Simulation summary

## alpha-germanium monosulfide, evaluated at temperature T = 300 K
r2SCAN+rVV10 results
κ_L: 5.7 W/m·K
κ_L (isotopically pure): 6.0 W/m·K
lattice thermal conductivity at a grain size of 100 nm: 4.2 W/m·K
thermal diffusivity of the lattice: 3.1 mm²/s
C_V/V: 1.82 MJ/(m³ K)
heat-capacity-weighted phonon–phonon linewidth in per cent of frequency: 1.2
observed: thermal conductivity 2 W/(m K) (single crystal, 298 K, approximate)

## cubic RuSeS in P2_13, cubic
r²SCAN results
remark: signs depend on the cell's orientation
piezoelectric strain coefficient d14: 0.4 pC/N

## trigonal Ga12Au7Ba2 in P-3, trigonal
r²SCAN results
plasma frequency: 4.09 eV
rms electron group velocity at E_F: 5.91 ×10⁵ m/s
bulk resistivity × electron mean free path: 18.4 ×10⁻¹⁶ Ω m²
ħω_p,min: 3.83 eV
maximum plasma frequency: 4.56 eV
resistivity–mean free path product along the best axis: 15.1 ×10⁻¹⁶ Ω m²

## monoclinic GaCs6Sb3 in P2_1/m, monoclinic
HSE results
calculated direct band gap: 1.20 eV